Computed values

Calculations on SrBe3O4 [P-62c, hexagonal] with DFT-PBEsol yield a cell volume of 161.9 Å³, a number of atoms in the cell of 16 and a volume per atom of 10.12 Å³.